Simulation summary

H6 Ra1 Si1 (space group No. 166) | r2SCAN | mean electron mass: 0.33 m_e